At the HSE06 level, a pair made of a Si vacancy and a H interstitial defect (V_Si–H_i) in hafnium orthosilicate (HfSiO4) in I4_1/amd, tetragonal (remark: the host may rearrange around v_Si–H_i(0); v_Si(0) can rearrange into a lower defect; v_Si can rearrange into a lower defect) shows a binding energy (positive if they attract) (between neutral defects) of 6.57 eV.